BaNdGaO4 (space group P212121), Ga vacancy (V_Ga); r²SCAN with HSE06 band edges (remark: further charges may be stable); zero phonon line (electron capture at charge -2) 3.61 eV; relaxation energy (electron capture at charge -2) 1.15 eV; mean phonon energy (electron capture at charge -2) 42 meV; lower bound on the Huang Rhys factor (electron capture at charge -2) 27.6; classical barrier to nonradiative capture (electron capture at charge -2) 1.31 eV; emission peak if radiative (electron capture at charge -2) 2.45 eV
Cu2MgO4 (space group I41/a), O vacancy (V_O); r²SCAN with HSE06 band edges (remark: further charges may be stable); zero phonon line (electron capture at charge +2) 1.31 eV; relaxation energy (electron capture at charge +2) 0.19 eV; mean phonon energy (electron capture at charge +2) 44 meV; lower bound on the Huang Rhys factor (electron capture at charge +2) 4.3; classical barrier to nonradiative capture (electron capture at charge +2) 1.64 eV; emission peak if radiative (electron capture at charge +2) 1.12 eV
β-Sr2SiO4, Al-for-Si substitution (Al_Si); HSE06; zero phonon line (electron capture at charge 0) 5.07 eV; relaxation energy (electron capture at charge 0) 1.63 eV; mean phonon energy (electron capture at charge 0) 59 meV; lower bound on the Huang Rhys factor (electron capture at charge 0) 27.8; classical barrier to nonradiative capture (electron capture at charge 0) 1.82 eV; emission peak if radiative (electron capture at charge 0) 3.44 eV
tetragonal LaVO4 (space group I41/amd), O self-interstitial (O_i); r²SCAN with HSE06 band edges; zero phonon line (hole capture at charge -2) 3.32 eV; relaxation energy (hole capture at charge -2) 1.55 eV; mean phonon energy (hole capture at charge -2) 38 meV; lower bound on the Huang Rhys factor (hole capture at charge -2) 41.0; classical barrier to nonradiative capture (hole capture at charge -2) 0.50 eV; emission peak if radiative (hole capture at charge -2) 1.77 eV